First-principles data

Compound	Space group	Theory	Result
Y<sub>2</sub>Ni<sub>15</sub>Ga<sub>2</sub>	R-3m	r2SCAN	resistivity–mean free path product along the worst axis 17.6 ×10⁻¹⁶ Ω m²; spin polarization of the current 50 %
Cs<sub>3</sub>Y<sub>2</sub>PaS<sub>6</sub>	C2/m	r2SCAN+rVV10	resistivity–mean free path product along the worst axis 95.0 ×10⁻¹⁶ Ω m²
Ti<sub>3</sub>AlN	C2/m	r2SCAN	resistivity–mean free path product along the worst axis 37.0 ×10⁻¹⁶ Ω m²
BaZr<sub>3</sub>N<sub>4</sub>	P6<sub>3</sub>/mmc	r2SCAN	resistivity–mean free path product along the worst axis 21.0 ×10⁻¹⁶ Ω m²
Fe5Pt4Au	P4/mmm	r2SCAN	resistivity–mean free path product along the worst axis 14.4 ×10⁻¹⁶ Ω m²; spin polarization of the current 45 %
Mn<sub>2</sub>CoGa	Imm2	r2SCAN	resistivity–mean free path product along the worst axis 130 ×10⁻¹⁶ Ω m²
NiRh4Ga3	R-3m	r2SCAN	resistivity–mean free path product along the worst axis 25.5 ×10⁻¹⁶ Ω m²; spin polarization of the current 53 %
Mn3Pt7	C2/m	r2SCAN	resistivity–mean free path product along the worst axis 20.0 ×10⁻¹⁶ Ω m²
V2RuGe	Ama2	r2SCAN	resistivity–mean free path product along the worst axis 16.4 ×10⁻¹⁶ Ω m²
BaSr<sub>2</sub>Ni	Cmcm	r2SCAN+rVV10	resistivity–mean free path product along the worst axis 55.7 ×10⁻¹⁶ Ω m²
Zr<sub>7</sub>Zn	P4/mmm	r2SCAN	resistivity–mean free path product along the worst axis 17.9 ×10⁻¹⁶ Ω m²
Sr<sub>3</sub>ZnAl	Cmcm	r2SCAN+rVV10	resistivity–mean free path product along the worst axis 35.5 ×10⁻¹⁶ Ω m²
BaIn<sub>2</sub>	Imma	r2SCAN	resistivity–mean free path product along the worst axis 84.1 ×10⁻¹⁶ Ω m²
TiPt<sub>5</sub>Al	P4/mmm	r2SCAN	resistivity–mean free path product along the worst axis 35.9 ×10⁻¹⁶ Ω m²
Sr<sub>2</sub>Ag<sub>3</sub>ZnIn<sub>4</sub>	P-4m2	r2SCAN	resistivity–mean free path product along the worst axis 26.3 ×10⁻¹⁶ Ω m²
YRuIrP2	I-4m2	r2SCAN	resistivity–mean free path product along the worst axis 19.1 ×10⁻¹⁶ Ω m²